Simulation summary

[Boltzmann equation in r2SCAN+rVV10] MgAl₂SiP₄ (space group I4̄2m, #121), temperature: 800: orientation-averaged phonon thermal conductivity at 800 K from r²SCAN Boltzmann transport calculations = 13.28 W/(m K), lowest directional κL at 800 K (r2SCAN, phonon BTE) = 13.12 W/(m K), lattice thermal conductivity anisotropy ratio κ_max/κ_min at 800 K (BTE, r2SCAN) = 1.02, mean relative phonon linewidth at 800 K (BTE, r2SCAN) = 1.50 %, proportion of κL due to wave-like phonon tunnelling at 800 K (Boltzmann equation, r2SCAN) = 2.45 %